Calculated properties

According to r²SCAN, the neutral point defect V_Y (site 2 of 2) in Y₂Sc₅InN₈ (space group R3m) (48-atom cell) has a mean outward relaxation of the nearest neighbours around the defect of 0.165 Å and a max. displacement of host atoms of 0.173 Å. At the r²SCAN level, the neutral point defect Ga_Fe (next to 4 Ga and 8 Ni) in Fe₃Ni₄Ga (space group I4/mmm) (32-atom cell) shows a mean outward relaxation of the nearest neighbours around the defect of 0.014 Å and a max. displacement of host atoms of 0.036 Å. At the r2SCAN+rVV10 level, a neutral Se vacancy (next to 3 Cr) in NbCr2Se6 (space group C2/m) (27-atom cell) shows a mean outward relaxation of the nearest neighbours around the defect of 0.199 Å and a max. displacement of host atoms of 0.225 Å. At the r²SCAN level, the neutral point defect Ge_Te in La₅Ge₂Te (space group Fmmm) (32-atom cell) shows a mean outward relaxation of the nearest neighbours around the defect of -0.116 Å and a max. displacement of host atoms of 0.406 Å. At the r²SCAN level, a neutral Pd vacancy (site 2 of 5) in MnPd14Cu (space group P4/mmm) (32-atom cell) shows a mean outward relaxation of the nearest neighbours around the defect of -0.038 Å and a max. displacement of host atoms of 0.044 Å. At the r²SCAN level, the neutral point defect Ga_Ge in Y₃RuGa₃Ge₂ (space group P31m) (27-atom cell) shows a mean outward relaxation of the nearest neighbours around the defect of -0.019 Å and a max. displacement of host atoms of 0.071 Å. According to r2SCAN+D3(BJ), the neutral point defect V_Se (site 2 of 2) in TaSe₂H (space group R3m) (28-atom cell) has a mean outward relaxation of the nearest neighbours around the defect of -0.123 Å and a max. displacement of host atoms of 0.281 Å.